Calculated properties

Crystal  Symmetry  Functional  Remark  Longitudinal sound speed [km/s]  Transverse sound speed [km/s]  Mean sound speed [km/s]  Debye temperature [K]  Minimum lattice thermal conductivity [W/(m K)]
In4SnGeSe8  R3m  r2SCAN+rVV10  metallic, and in good metals electrons carry most of the heat  3.15  0.93  1.06  105  0.31